- trigonal Hf2TaS2Se4 (P3m1), +1.6% uniaxial strain along [0001], other dimensions held: vdW-DF-C09 average DOS within approximately ±0.2 eV of the Fermi level 0.305 states/eV per atom
- tetragonal VNi5Cu2 (I4/mmm): r²SCAN average DOS within approximately ±0.2 eV of the Fermi level 0.672 states/eV per atom